{"compound": "Ni2CuSn", "space_group": "Fm-3m", "system": "(111) surface, ending in half a plane of Cu over Ni", "method": "r2SCAN", "tensile surface stress averaged over directions [N/m]": 0.2}
{"compound": "monoclinic BiNbNiSe₃", "space_group": "P2₁/m", "method": "r2SCAN", "mean Bader charge (Bi) [e]": 0.40, "mean Bader charge (Ni) [e]": 0.18, "mean Bader charge (Nb) [e]": 1.61, "mean Bader charge (Se) [e]": -0.73}
{"compound": "YGaBAs3", "space_group": "C2221", "method": "PBEsol", "highest zone-centre vibration of the computed cell [cm⁻¹]": 563.0}
{"compound": "monoclinic FrGdW₂O₈", "space_group": "C2/c", "method": "r2SCAN+U", "energy above hull [meV/atom]": 9, "density [g/cm³]": 8.55}